Calculated properties

BaRh3B2 [P6/mmm] by the RPA on formation and cohesion (on PBEsol's orbitals) => E_coh (RPA) 5.28 eV per atom, compound formation energy from RPA total energies -0.45 eV per atom
ScTiRh2 [I4/mmm] by the RPA on formation and cohesion (on PBEsol's orbitals) => E_coh (RPA) 5.58 eV per atom
Zr2AgIn [P4/mmm] by the RPA on formation and cohesion (on PBEsol's orbitals) => E_coh (RPA) 4.50 eV per atom
Ba2CdAs2 [Cmc21] by the RPA on formation and cohesion (on PBEsol's orbitals) => E_coh (RPA) 3.11 eV per atom
TiPdSi [Pnma] by the RPA on formation and cohesion (on PBEsol's orbitals) => E_coh (RPA) 4.94 eV per atom